r2SCAN with HSE06 band edges gives fluorine incorporated on the oxygen sublattice in SrCu2O2 [#141] a transition level above valence band (+1/0) of 1.92 eV, a transition level below conduction band (+1/0) of 1.27 eV, a transition level above valence band (0/-1) of 2.10 eV and a transition level below conduction band (0/-1) of 1.09 eV.

r2SCAN with HSE06 band edges gives Ge on P's site in CaIn2P2 [P63/mmc] a transition level above valence band (0/-1) of 0.01 eV and a transition level below conduction band (0/-1) of 1.11 eV.

HSE predicts that osmium incorporated on the hafnium site in a-Hf33.33O66.67 (site average) (remark: this method failed its lab check; a learned potential made the glass) has a transition level above valence band (+2/+1) of 1.62 eV, a transition level below conduction band (+2/+1) of 3.99 eV, a transition level above valence band (+1/0) of 2.71 eV, a transition level below conduction band (+1/0) of 2.91 eV, a transition level above valence band (0/-1) of 3.48 eV and a transition level below conduction band (0/-1) of 2.13 eV.

HSE gives an oxygen vacancy in Zn4O(AsO4)2 [#14] (4e site (0.49, 0.17, 0.01)) (remark: further charges may be stable) a transition level above valence band (+2/0) of 2.75 eV and a transition level below conduction band (+2/0) of 1.05 eV.